First-principles data

crystal & symmetry & case & theory & remark & result \\
\hline
AlScSr$_{2}$O$_{5}$ & Ima2 & p-type conduction & r2SCAN + SOC & - & maximum PF/τ at 300 K 8.9 ×10¹⁰ W/(m K² s); maximum PF/τ at 600 K 24 ×10¹⁰ W/(m K² s); maximum PF/τ at 900 K 37 ×10¹⁰ W/(m K² s) \\
Mo$_{4}$W$_{4}$Nb$_{3}$ & - & (100) surface slab, ~14 Å thick, indexed on the ordered crystal's axes, outermost W replaced by Ta & PBEsol+DMFT & - & long-time d-shell moment in the paramagnet (maximum over sites) 0.092 μB; maximum equal-time d-shell moment 1.748 μB; quasiparticle mass renormalization 1.044 \\
ZnAu$_{2}$Nb & Fm$\bar{3}$m & - & r2SCAN & - & D(E) averaged from about 0.2 eV below to about 0.2 eV above E$_{F}$ 0.556 states/eV per atom; mean carrier speed at the Fermi energy 4.276 10⁵ m/s \\
BiY$_{3}$Li$_{4}$Se$_{8}$ & R$\bar{3}$m & - & r2SCAN shifted to the HSE06 gap & - & lowest photon energy with direct absorption coefficient α$_{dir}$ ≥ 1 μm⁻¹ 3.01 eV; calculated absorption onset relative to the band gap 0.40 eV; lowest photon energy with direct absorption coefficient α$_{dir}$ ≥ 10 μm⁻¹ 3.48 eV; α$_{dir}$(589 nm) 0.00 per μm; ideal solar cell efficiency for a 0.5 μm thick absorber with direct absorption only 3.9 % \\
YCo2Cu & R3m & - & r2SCAN & - & unscreened Drude ħω_p 3.78 eV; smallest principal value of unscreened ħω_p 3.02 eV; lowest plasmon frequency 12.82 eV; −ε$_{1}$/ε$_{2}$ at 633 nm 0.09; solar absorptance of an opaque sample 42 %; T$_{vis}$ of a 10 nm film 23 % \\
Ru(0001) on KCl(001) (rock salt structure) & - & - & r2SCAN+rVV10 & - & separation between the metal and substrate slabs 2.67 Å \\
TeS & P1 & electrons as charge carriers & HSE06 + SOC & - & thermopower at 300 K for a doping level of 1e+18 cm⁻³ -442 uV/K; thermopower at 300 K for a doping level of 1e+19 cm⁻³ -248 uV/K; thermopower at 300 K for a doping level of 1e+20 cm⁻³ -88 uV/K; thermopower at 300 K for a doping level of 1e+21 cm⁻³ -49 uV/K \\
ScPoBr & Pmmn & - & r2SCAN+rVV10 & - & average vibrational frequency of the scandium atoms 180 cm-1; average vibrational frequency of the polonium atoms 77 cm-1; average vibrational frequency of the bromine atoms 100 cm-1 \\
amorphous silicon-hydrogen (54 at.% Si and 46 at.% H, 1.951 g/cm3) & - & - & r2SCAN+rVV10 & a learned potential made the glass; this method failed its lab check; its conductivities tend to be low & thermal conductivity (Allen-Feldman, 300 K) 0.515 W/m·K; D$_{th}$ at 300 K 0.282 mm²/s \\
SnW$_{4}$Ta$_{4}$Ti & R3m & - & r2SCAN & - & ΔH$_{f}$ -0.1 eV/atom \\
FeMn$_{3}$Li$_{4}$O$_{8}$ & R$\bar{3}$m & - & HSE06 & - & size of the largest magnetic moment inside any iron atomic sphere 4.00 μB; size of the largest magnetic moment inside any manganese atomic sphere 3.36 μB; size of the largest magnetic moment inside any oxygen atomic sphere 0.24 μB \\
IrFe$_{4}$Nb & F$\bar{4}$3m & - & r2SCAN & - & unscreened Drude ħω_p 2.87 eV; lowest plasmon frequency 17.46 eV; solar absorptance of an opaque sample 39 %; T$_{vis}$ of a 10 nm film 14 %; average interband ε₂ between 800 and 2500 nm 51 \\
TiLaAs & P4/nmm & - & r2SCAN & - & average volume per atom 23 Å^3/atom \\
Cs$_2$LiScCl$_6$ & R$\bar{3}$m & substitutional Gd on the Li site & r2SCAN+rVV10 with HSE06 band edges & further charges may be stable & number of unpaired electrons outside 4f shells in charge state +2 0.00; number of unpaired electrons outside 4f shells in charge state +1 1 \\
BiSr$_{3}$NaO$_{6}$ & R$\bar{3}$c & - & r2SCAN & - & calculated bandgap 2.5 eV \\
Ti$_{2}$ZrSr$_{3}$N$_{6}$ & Pmmn & - & r2SCAN & - & bulk modulus 125 GPa \\